Calculated properties

Compound; Symmetry; Functional; Heat of formation [eV atom⁻¹]
Sc3HfNi4; I4/mmm; r2SCAN; -0.46